When Y2NiIrB2N2 (P-4m2) is calculated with r2SCAN meta-GGA, the real permittivity ε′ at 633 nm is -0.36 and the imaginary part of the dielectric constant at a wavelength of 633 nm is 9.1. We ran r2SCAN meta-GGA on LaCuSn2 (Cmcm) and found that its real permittivity ε′ at 633 nm is -2.1 and its imaginary part of the dielectric constant at a wavelength of 633 nm is 20. We ran r²SCAN+rVV10 on YSb3 (Pmm2) and found that its real permittivity ε′ at 633 nm is 9.8 and its imaginary part of the dielectric constant at a wavelength of 633 nm is 26. When SrAuGa (P-6m2) is calculated with r2SCAN meta-GGA, the real permittivity ε′ at 633 nm is -8.8 and the imaginary part of the dielectric constant at a wavelength of 633 nm is 14. We ran r2SCAN meta-GGA on ThNbC2 (Pnma) and found that its real permittivity ε′ at 633 nm is 8.2 and its imaginary part of the dielectric constant at a wavelength of 633 nm is 16. We ran r2SCAN meta-GGA on WRh5Ir4 (P1) and found that its real permittivity ε′ at 633 nm is -24 and its imaginary part of the dielectric constant at a wavelength of 633 nm is 41. We ran r2SCAN meta-GGA on Zr6SnSb2 (P-62m) and found that its real permittivity ε′ at 633 nm is -10 and its imaginary part of the dielectric constant at a wavelength of 633 nm is 20. When Ba5Pb3 (I4/mcm) is calculated with r2SCAN meta-GGA, the real permittivity ε′ at 633 nm is 4.3 and the imaginary part of the dielectric constant at a wavelength of 633 nm is 18. When TiSiAs (P4/nmm) is calculated with r2SCAN meta-GGA, the real permittivity ε′ at 633 nm is 16 and the imaginary part of the dielectric constant at a wavelength of 633 nm is 15. When HfPTe (Immm) is calculated with r2SCAN meta-GGA, the real permittivity ε′ at 633 nm is 12 and the imaginary part of the dielectric constant at a wavelength of 633 nm is 9.4. When BaLaMg10 (Pmmm) is calculated with r2SCAN meta-GGA, the real permittivity ε′ at 633 nm is -12 and the imaginary part of the dielectric constant at a wavelength of 633 nm is 17. We ran r2SCAN meta-GGA on PtSbAs (P21/c) and found that its real permittivity ε′ at 633 nm is 20 and its imaginary part of the dielectric constant at a wavelength of 633 nm is 25. We ran r2SCAN meta-GGA on MgGa2P2 (P63/mmc) and found that its real permittivity ε′ at 633 nm is 16 and its imaginary part of the dielectric constant at a wavelength of 633 nm is 1.3. We ran r2SCAN meta-GGA on Sc2OsIr (Fm-3m) and found that its real permittivity ε′ at 633 nm is -0.18 and its imaginary part of the dielectric constant at a wavelength of 633 nm is 17. When BaPtAl4 (Pmma) is calculated with r2SCAN meta-GGA, the real permittivity ε′ at 633 nm is 2.5 and the imaginary part of the dielectric constant at a wavelength of 633 nm is 22. When Ag2SeBr5 (Cmcm) is calculated with r²SCAN+rVV10, the real permittivity ε′ at 633 nm is 7.9 and the imaginary part of the dielectric constant at a wavelength of 633 nm is 2.9. When CaZr2Zn3 (P4/mmm) is calculated with r2SCAN meta-GGA, the real permittivity ε′ at 633 nm is 2.4 and the imaginary part of the dielectric constant at a wavelength of 633 nm is 19. When YNb2N4 (Cmcm) is calculated with r2SCAN meta-GGA, the real permittivity ε′ at 633 nm is 10 and the imaginary part of the dielectric constant at a wavelength of 633 nm is 6.6. We ran r2SCAN meta-GGA on Ca3Cu4Sb4 (P-3m1) and found that its real permittivity ε′ at 633 nm is 9.0 and its imaginary part of the dielectric constant at a wavelength of 633 nm is 13. We ran r2SCAN meta-GGA on Ca2CuGa6 (P-3m1) and found that its real permittivity ε′ at 633 nm is -15 and its imaginary part of the dielectric constant at a wavelength of 633 nm is 19. We ran r2SCAN meta-GGA on BaLaPt2 (P4/mmm) and found that its real permittivity ε′ at 633 nm is 8.2 and its imaginary part of the dielectric constant at a wavelength of 633 nm is 21. We ran r2SCAN meta-GGA on Cu5Au2 (C2/m) and found that its real permittivity ε′ at 633 nm is -9.7 and its imaginary part of the dielectric constant at a wavelength of 633 nm is 9.1. When Rh3InSnS2 (R-3m) is calculated with r2SCAN meta-GGA, the real permittivity ε′ at 633 nm is -1.7 and the imaginary part of the dielectric constant at a wavelength of 633 nm is 20. When full-Heusler Ni2HfSn (Fm-3m) is calculated with r2SCAN meta-GGA, the real permittivity ε′ at 633 nm is 8.6 and the imaginary part of the dielectric constant at a wavelength of 633 nm is 13.